| Crystal | Symmetry | Method | Conventional cell volume [Å³] | Number of atoms in the cell | Volume per atom [Å³] |
|---|---|---|---|---|---|
| monoclinic Sn<sub>3</sub>Cd<sub>4</sub>SeTe<sub>6</sub> | #12 | PET-OMat-S (machine-learned potential) | 834.7 | 28 | 29.81 |